Formula	Space group	Theory	Formation energy from the elements [eV per atom]
Ni2Sc2O5	P-3m1, no. 164	r2SCAN+U	-2.6
BaAg2ZnAl	Imm2, no. 44	DFT-r2SCAN	-0.2
La2O2Br	I4/mmm, no. 139	r2SCAN+rVV10	-3.2
Ba4Mg4As3PO2	Amm2, no. 38	GAM	-1.0
MgZrO3 (magnesium zirconate)	R-3, no. 148	DFT-r2SCAN	-3.4
Ag8Zn2In	C2/m, no. 12	DFT-r2SCAN	0.0
Si2Se3	P-31m, no. 162	DFT-r2SCAN	-0.5
ZnGaAlSe4	I-4, no. 82	DFT-r2SCAN	-0.9
La2Y4Li5Cd	I4/mmm, no. 139	DFT-PBEsol	0.1
Li2NaNbSe4	I-42m, no. 121	DFT-PBEsol	-0.9
LuAu2	I4/mmm	DFT-HSE06	-0.9
NH3BH3 (ammonia borane)	Cmc2_1, no. 36	r2SCAN+rVV10	-0.3